First-principles data

crystal; symmetry; theory; result
AuPd; P4/nmm; DFT (PBE); volume of the conventional unit cell (4 atoms) 66.47 Å³
ordered Ta0.5Nb0.5Bi; P2_1/m; DFT (PBE); volume of the unit cell (8 atoms) 205.3 Å³
As7Ga6In; I-4m2; DFT (PBEsol); "unit cell volume 655.3 Å³; number of atoms in the cell 28"
Ag2Co2Sn3; Amm2; PET-OMat-S (machine-learned potential); "conventional cell volume 274.0 Å³; number of formula units Z 2; volume per atom 19.57 Å³"